Computed values

r2SCAN run on tantalum(V) oxide [Pnma] finished: conventional cell volume = 391.6 Å³, number of atoms in the cell = 28, volume per atom = 13.98 Å³
MACE-MPA-0 (machine-learned potential) run on HfO₆Pb₂Ti [Cm] finished: conventional cell volume = 295.4 Å³, number of formula units Z = 2